Calculated properties

r2SCAN with HSE06 band edges predicts that Zr on Nd's site in NdOCl (P4/nmm) has a unpaired electrons outside 4f shells (charge +1) of 0.00 and a unpaired electrons outside 4f shells (charge 0) of 1.

r2SCAN with HSE06 band edges predicts that a Na antisite on the Nd site (NaNd) in Ruddlesden–Popper NaNdO4Ti (P4/nmm, no. 129) (remark: The perfect crystal gains by a distortion that a defect or a carrier set off in another calculation, so it is probably unstable at 0 K, and these numbers are for the undistorted form) has a unpaired electrons outside 4f shells (charge 0) of 0.00, a unpaired electrons outside 4f shells (charge -1) of 1 and a unpaired electrons outside 4f shells (charge -2) of 0.00.

r2SCAN+rVV10 with HSE06 band edges predicts that a Nd atom occupying a Ca lattice site (NdCa) in trigonal Ca2P2Sr (P-3m1, no. 164) (remark: further charges may be stable) has a unpaired electrons outside 4f shells (charge +1) of 0.00 and a unpaired electrons outside 4f shells (charge 0) of 1.

r2SCAN with HSE06 band edges predicts that a Gd atom occupying a Ce lattice site (GdCe) in triclinic CeHf3O8 (P1, no. 1) has a unpaired electrons outside 4f shells (charge +1) of 0.00, a unpaired electrons outside 4f shells (charge 0) of 1 and a unpaired electrons outside 4f shells (charge -1) of 0.00.